- Ti4CrFeC4H2 (P4mm): r2SCAN meta-GGA net moment 0.00 μB/formula unit
- HfAsN (Cmcm): r2SCAN meta-GGA net moment 0.00 μB/formula unit
- BaY(BO3)2 (R-3): r2SCAN meta-GGA net moment 1.0 μB/formula unit
- GdMgBC2 (C2/m): r2SCAN meta-GGA net moment 7.0 μB/formula unit
- Ba6SrZnSn8O24 (Amm2): r²SCANh net moment 0.00 μB/formula unit
- LaTiAl2O6 (P-3m1): GGA-PBEsol (remark: another spin order may be lower) net moment 1.00 μB/formula unit
- Rb2HfO3 (C2/m): r²SCAN+rVV10 net moment 0.00 μB/formula unit
- MgHgSi2N4 (I-4): r2SCAN meta-GGA net moment 0.00 μB/formula unit
- CaS3O9 (C2): HSE06 hybrid DFT net moment 0.00 μB/formula unit
- TiV2 (P6_3/mmc): r2SCAN meta-GGA net moment 0.92 μB/formula unit
- Ho2AlSi2 (Immm): GGA-PBE (remark: 4f moments left out) net moment 0.00 μB/formula unit
- Au3Ni4 (C2/m): DFT-LDA (remark: another spin order may be lower) net moment 1.63 μB/formula unit
- Sc3Al5O12 (Ia-3d): r2SCAN meta-GGA net moment 0.00 μB/formula unit
- Sc2RuFeO6 (Pmm2): r2SCAN meta-GGA (remark: doubtful; another spin order may be lower) net moment 3.31 μB/formula unit
- Ir2Co3Ag (P3m1): optB88-vdW (remark: another spin order may be lower) net moment 5.70 μB/formula unit
- CoCl2 (P-3m1): MS2 (remark: other calculations of this phase find no net moment) net moment 3.0 μB/formula unit